Computed values

According to optB88-vdW, InAl5 in P4/mmm has a unit cell volume (6 atoms) of 111.8 Å³.
According to DFT (PBEsol), MgCdSTe in Pmm2, orthorhombic has a unit cell volume of 113.3 Å³ and a number of atoms in the cell of 4.
According to r²SCAN+rVV10, C18H9Cl3N6O3 in P-1, triclinic has a cell volume V of 920.4 Å³ and a number of formula units Z of 2.
At the DFT (PBEsol) level, zincblende gallium bismide in F-43m, cubic shows a volume of the conventional unit cell of 254.0 Å³, a number of atoms in the cell of 8 and a volume per atom of 31.74 Å³.
According to r2SCAN meta-GGA, SrMg4Au in Pmma, orthorhombic has a unit cell volume (Z = 2) of 306.6 Å³.
According to r2SCAN meta-GGA, Li2InSbS4 in P2/c, monoclinic has a conventional cell volume of 314.1 Å³ and a number of formula units Z of 2.
At the r²SCAN+rVV10 level, Ti3Te4 in P63/m shows a cell volume of 371.0 Å³ and a number of atoms in the cell of 14.
According to r2SCAN meta-GGA, Sr2ScUO6 in Fm-3m, cubic has a volume of the unit cell (Z = 4) of 590.4 Å³.
According to MACE-MPA-0+D3(BJ) (machine-learned potential), Ga8Te3Se3S2 in P3m1, trigonal has a unit cell volume of 414.3 Å³, a number of formula units Z of 1 and a volume per atom of 25.89 Å³.
At the MACE-MPA-0 (machine-learned potential) level, WPt2 in I4/mmm shows a unit cell volume of 95.68 Å³ and a number of atoms in the cell of 6.
According to DFT (PBEsol), NbZrV2Si4 in Pmm2, orthorhombic has a cell volume of 118.7 Å³ and a number of atoms in the cell of 8.
According to r2SCAN meta-GGA, TiW3Al2C2 in P3m1, trigonal has a unit-cell volume of 105.8 Å³ and a number of formula units Z of 1.
At the DFT (PBEsol) level, Ta4IrRhNi16 in P-1, triclinic shows a conventional cell volume of 261.2 Å³ and a number of formula units Z of 1.
According to HSE12s, ZrTi2Pt3GeSi2 in Cm, monoclinic has a cell volume of 315.6 Å³, a number of formula units Z of 2 and a volume per atom of 17.53 Å³.
At the HSE06 hybrid DFT level, SrMg2Cu3As3 in P4/nmm, tetragonal shows a unit-cell volume of 333.9 Å³, a number of atoms in the cell of 18 and a volume per atom of 18.55 Å³.
At the r²SCAN+U level, Fe8Ti3O18 in C2/m, monoclinic shows a cell volume V of 705.9 Å³ and a number of formula units Z of 2.
According to DFT (PBEsol), In3GaN3As in Amm2, orthorhombic has a volume of the unit cell of 272.7 Å³ and a number of atoms in the cell of 16.
According to DFT (PBEsol), magnesium zirconium trioxide in R3c, rhombohedral has a volume of the unit cell (hexagonal axes) of 342.1 Å³ and a number of formula units Z of 6.
At the r²SCAN+rVV10 level, K5O2Cl2 in C2/m, monoclinic shows a volume of the conventional unit cell of 473.4 Å³ and a number of atoms in the cell of 18.
According to MACE-MPA-0 (machine-learned potential), HoAu2Si2 in I4/mmm, tetragonal has a unit-cell volume (10 atoms) of 186.1 Å³ and a volume per atom of 18.61 Å³.
At the PET-OMAD-S (machine-learned potential) level, In6P5As in R3 shows a cell volume (hexagonal axes) of 931.0 Å³ and a number of formula units Z of 3.
According to Tersoff (force field), Si7C in P-43m, cubic has a cell volume V of 135.7 Å³ and a number of formula units Z of 1.
At the B3LYP level, BaY2CuO5 in Pnma shows a cell volume V of 508.3 Å³ and a number of atoms in the cell of 36.
According to r2SCAN meta-GGA, Y3CBi in Cmmm has a conventional cell volume of 486.4 Å³, a number of formula units Z of 4 and a volume per atom of 24.32 Å³.
According to r2SCAN meta-GGA, CoPd in C2/m, monoclinic has a unit-cell volume of 105.1 Å³ and a number of formula units Z of 4.
At the SevenNet-0 (machine-learned potential) level, antifluorite Rb2O in Fm-3m shows a cell volume (Z = 4) of 322.3 Å³.
At the PET-OMat-S (machine-learned potential) level, Zn2Pb3S3Se2 in Imm2, orthorhombic shows a unit cell volume of 489.3 Å³ and a number of atoms in the cell of 20.
At the rev-vdW-DF2 level, CoNbSe4 in P-6m2 shows a unit cell volume of 121.2 Å³, a number of atoms in the cell of 6 and a volume per atom of 20.20 Å³.
According to r²SCAN+U, KMnI3 in Pnma, orthorhombic has a unit cell volume (20 atoms) of 734.2 Å³ and a volume per atom of 36.71 Å³.
At the PET-OMat-S (machine-learned potential) level, CrAu5As in P4/mmm, tetragonal (remark: not the ground state) shows a unit cell volume (Z = 1) of 132.1 Å³.
At the DFT (PBEsol) level, Ru2RhAl3 in P4/mmm, tetragonal shows a volume of the unit cell (Z = 1) of 78.90 Å³.
At the PET-OMat-S (machine-learned potential) level, zincblende indium(III) phosphide in F-43m, cubic shows a volume of the conventional unit cell of 211.6 Å³ and a number of formula units Z of 4.